At the r2SCAN level, EuOsIrSi2 [I-4m2] shows an absorption of a small sphere in water (400 to 700 nm) of 16 μm²/μm³ and an absorption of a small sphere in water (700 to 1350 nm) of 8.6 μm²/μm³.